| Formula | Symmetry | Case | Method | Remark | Result |
|---|---|---|---|---|---|
| Zr₅Ti₇O₂₄ | Pc, no. 7 | Zr on the Ti site, Wyckoff site 2a, (x, y, z) = (0.35, 0.08, 0.75), atomic chemical potentials minimizing the defect formation energy | r2SCAN with HSE06 band edges | further charges may be stable | formation energy in the 0 charge state with the Fermi level at the valence band maximum 0.31 eV |
| CoNb2Se6 | C2/m | - | HSE06 | - | calculated electronic band gap 0.00 eV |
| zinc oxide | F4̄3m, no. 216 | -0.8% uniaxial deformation along [110] | LDA | - | softest optical mode frequency at q = 0 (negative if unstable) 401.4 cm^-1 |
| ordered Mg₀.₂Cd₀.₈Te | I4̄m2, no. 119 | - | r2SCAN + spin-orbit coupling | - | intrinsic conductivity per unit relaxation time (σ/τ) at T = 900 K 0.0018 ×10¹⁸ per Ω m s |
| Ti₄Ni₄Ge₇ | I4/mmm, no. 139 | - | r²SCAN | - | ħω_p (intraband, unscreened) 2.07 eV; smallest eigenvalue of the unscreened plasma frequency tensor 1.73 eV; solar energy absorption of an opaque layer 46 %; luminous transmittance of a 10 nm thick film 27 %; average interband dielectric loss factor ε″ over the 800–2500 nm band 39 |
| YSc₆Zr | P6̄m2, no. 187 | - | r²SCAN | - | C11 104 GPa; C12 43.8 GPa; C13 32.3 GPa; C33 96.6 GPa; C44 34.9 GPa |
| Sc₃Ru₂Sn | P4/mmm, no. 123 | - | r²SCAN | - | bulk modulus 120 GPa |
| Cs3LaBi2S6 | C2/m | - | r2SCAN+rVV10 shifted to the HSE06 gap | - | absorption threshold for vertical transitions at α = 1 μm⁻¹ 3.28 eV; calculated absorption edge offset above Eg 0.42 eV; absorption threshold for vertical transitions at α = 10 μm⁻¹ 3.39 eV; direct optical absorption coefficient α at λ = 589 nm 0.00 per μm; theoretical maximum power conversion efficiency of a 0.5 μm thick solar cell from direct absorption 2.5 % |
| GdDyS₂Cl₂ | Pmm2, no. 25 | - | r2SCAN+rVV10 | - | mean atomic volume 26.7 Å³/atom |
| Ti₈FeAg₃ | P4/mmm, no. 123 | - | r²SCAN | - | Ti 3d partial density of states at the Fermi level per eV per Ti atom 0.55; Fe 3d partial density of states at the Fermi level per eV per Fe atom 0.31; Ag 4d partial density of states at the Fermi level per eV per Ag atom 0.038 |
| Sc4Ru3Pt | R-3m | - | r²SCAN | - | ε2^inter(3 eV) 11; ε2^inter(5 eV) 13 |
| wurtz-stannite Li₂CdSiS₄ | - | Li on the Cd site, in the growth limit that most favours this defect | r2SCAN with HSE06 band edges | - | defect formation energy at mid-gap -0.11 eV |
| Sr₂Pt₂Sn | Fdd2, no. 43 | - | r²SCAN | - | E_form -0.94 eV atom⁻¹ |
| BaSr2Sn3O9 | C2 | - | r2SCAN shifted to the HSE06 gap | - | absorption threshold for vertical transitions at α = 1 μm⁻¹ 3.66 eV; calculated absorption edge offset above Eg 0.49 eV; absorption threshold for vertical transitions at α = 10 μm⁻¹ 4.57 eV; direct optical absorption coefficient α at λ = 589 nm 0.00 per μm; theoretical maximum power conversion efficiency of a 0.5 μm thick solar cell from direct absorption 0.7 % |
| SrYO(BO₃) | Pnma, no. 62 | - | r²SCAN | - | formation energy relative to the convex hull 0.0 meV per atom; atomization energy per atom 6.70 eV atom⁻¹; density 4.36 g/cm³ |
| boron nitride | F4̄3m, no. 216 | defect pair of Mg replacing B and a B vacancy defect | HSE06 | Mg_B–v_B(-4) may not be converged; Mg_B–v_B can rearrange into a lower defect | net spin magnetic moment ms at defect charge -4 0 μ_B |
| Pd₂InBi | P4/mmm, no. 123 | - | r²SCAN | - | resistivity–mean free path product along the worst axis 12.5 ×10⁻¹⁶ Ω m² |
| BaAg₂AlS₄ | I222, no. 23 | - | r²SCAN | - | mean atomic volume 22.9 Å³/atom |
| rock-salt MgS | Fm-3m | carriers: holes | PBEsol, with the gap widened to HSE06's | - | ion-clamped dielectric constant (Eg increased to the HSE06 value) 4.9; static dielectric constant with the band gap corrected to the HSE06 value 14.3 |
| SnGe2SiO8 | Cmmm | neutral O vacancy (next to 2 Ge and 1 Sn), 24-atom cell, from the pure elements | SevenNet-l3i5 (machine-learned potential) | - | E_f 3.63 eV |
| SrDy₂O₄ | Pnma, no. 62 | - | HSE06 | 4f levels left out | calculated minimum direct band gap 5.23 eV |
| Ca₅Ir₃O₁₂ | P6̄2m, no. 189 | (101̄0)-oriented surface, top layer O, then O and CaIr | r²SCAN | - | surface formation energy 0.97 J/m2 |
| MgTi₂ | I4/mmm, no. 139 | - | r²SCAN | metallic, and in good metals electrons carry most of the heat | bulk/shear modulus ratio 1.88; longitudinal sound velocity 6.13 km s⁻¹; transverse elastic wave velocity vt 3.42 km s⁻¹; Debye sound velocity vD 3.81 km s⁻¹; TD 427 K; lower limit of lattice thermal conductivity 1.0 W m⁻¹ K⁻¹ |
| Zn2SnSiAs4 | I-42m | - | r²SCAN | - | ωLO,max 413 cm^-1 |
| Cs₂NiH₄ | I4/mmm, no. 139 | - | r²SCAN | - | formation energy relative to the convex hull 14 meV per atom; atomization energy per atom 2.44 eV atom⁻¹; density 3.38 g/cm³ |
| Ba₂Ni₂SnSbGe₄ | Amm2, no. 38 | - | optB86b-vdW | - | DOS within ~0.2 eV of EF 0.372 states/eV per atom |
| silver antimonate | Fd3̄m, no. 227 | neutral Ag vacancy defect, Ag-rich growth conditions | r²SCAN | Another defect let the crystal relax to a form that is 4 meV per atom lower, so the crystal is unstable at 0 K, and these numbers are for the undistorted form | unrelaxed defect formation energy 1.73 eV |
| Au₂AgCuIn₂ | P4̄m2, no. 115 | neutral Au on the Ag site, relative to the pure elements, supercell of 24 atoms | SevenNet-0 (machine-learned potential) | doubtful: it relaxed to a cell whose proportions differ from the given one's by over 8% | E_f -0.18 eV |
| PbYInCl₆ | P3̄1c, no. 163 | - | r2SCAN+rVV10 | - | absolute value of the nuclear quadrupole coupling constant of indium 18.7 MHz; highest In NQR frequency 3.11 MHz; principal component of the electric field gradient at the chlorine site -4.97 ×10²¹ V/m²; ηQ(Cl) 0.27; absolute value of the nuclear quadrupole coupling constant of chlorine 9.81 MHz; highest Cl NQR frequency 4.96 MHz |
| BaCaZnAs₂ | Cmc2₁, no. 36 | - | r²SCAN | signs depend on the cell's orientation | SHG coefficient d33 -9.15 pm/V; SHG coefficient d32 -3.92 pm/V; SHG coefficient d31 2.73 pm/V |
| Sc2SiSe | I41/amd | - | r²SCAN | - | mean atomic volume 20.5 Å³/atom |
| 4H-silicon carbide | - | defect pair of As replacing Si and P replacing Si | HSE06 | - | transition level (2+/0) above Ev 2.81 eV; transition level (2+/0) below Ec 0.33 eV |